We ran DFT-HSE06 on alpha-aluminum oxide (temperature: 300) and found that its phonon thermal conductivity in the direction of highest conductivity at room temperature from HSE06 Boltzmann transport calculations is 38.08 W/mK, its isotopically pure mean κL at room temperature (HSE06, BTE) is 35.74 W/mK, its four-phonon scattering fraction for heat-carrying phonons at room temperature (BTE, HSE06) is 3.1 %, its Λ50 at room temperature (phonon BTE, HSE06) is 49.0 nm, its lattice thermal conductivity along the a axis at room temperature from the Boltzmann transport equation with HSE06 is 34.49 W/mK and its κ_lat along the b axis at room temperature from the phonon Boltzmann equation in HSE06 is 34.49 W/mK. Measurements on Al2O3 (R-3c) find a thermal conductivity of 0.3 W/(cm K) (corundum, in the basal plane, 298 K).